PtO2 (010) [Pnnm]/CaPdF6 (12-32) [R-3] was studied in r2SCAN+rVV10, where its interfacial work of separation equals 0.80 J m-2, its shortest interatomic distance across the interface equals 1.94 Å and its interface dipole barrier equals 0.34 eV.